r2SCAN meta-GGA run on HfCrSi2 [Pbam] finished: cell volume V (Z = 12) = 695.5 Å³, volume per atom = 14.49 Å³
r2SCAN meta-GGA run on Ta5GaB2 [I4/mcm] finished: unit cell volume = 456.3 Å³, number of formula units Z = 4, volume per atom = 14.26 Å³
r2SCAN meta-GGA run on tetragonal BaLa4Sb4Se [I4/mmm] finished: unit cell volume = 712.4 Å³, number of formula units Z = 2, volume per atom = 35.62 Å³
r2SCAN meta-GGA run on monoclinic WNi2Pt2 [C2/m] finished: cell volume (Z = 2) = 134.0 Å³
r2SCAN meta-GGA run on tetragonal Pb2HgS2Te [I-4m2] finished: unit cell volume (12 atoms) = 424.2 Å³
SevenNet-l3i5+D3(BJ) (machine-learned potential) run on monoclinic Hf3PtS8 [P2/m] finished: volume of the conventional unit cell (Z = 1) = 248.4 Å³, volume per atom = 20.70 Å³
r2SCAN meta-GGA run on tetragonal Mg5CdIr4Ag2 [I4/mmm] finished: unit cell volume = 384.0 Å³, number of formula units Z = 2
r2SCAN meta-GGA run on orthorhombic Mg14MnGa [Amm2] finished: unit-cell volume = 685.1 Å³, number of formula units Z = 2
DFT (PBEsol) run on tetragonal Ta3V3In2 [I4mm] finished: conventional cell volume (Z = 2) = 268.0 Å³
PET-OMat-S (machine-learned potential) run on tetragonal YFe4Si2 [P4_2/mnm] finished: unit cell volume = 185.6 Å³, number of formula units Z = 2
HISS run on rhombohedral BaCa3Si8 [R32] finished: volume of the conventional unit cell (hexagonal axes) = 803.1 Å³, number of formula units Z = 3
MACE-MPA-0 (machine-learned potential) run on rock-salt lithium hydride finished: cell volume V = 63.87 Å³, number of formula units Z = 4
PET-MAD-S 1.6 (machine-learned potential) run on orthorhombic BaPdP2 [Cmcm] finished: unit-cell volume (16 atoms) = 342.0 Å³
WC run on orthorhombic Cu2SnS2Te [Imm2] finished: unit cell volume (12 atoms) = 269.8 Å³
HSE06 hybrid DFT run on trigonal Ga4P3Sb [P3m1] finished: volume of the unit cell = 178.7 Å³, number of formula units Z = 1, volume per atom = 22.33 Å³
r2SCAN meta-GGA run on HfSn3O8 [P2/c] finished: unit cell volume = 287.5 Å³, number of atoms in the cell = 24, volume per atom = 11.98 Å³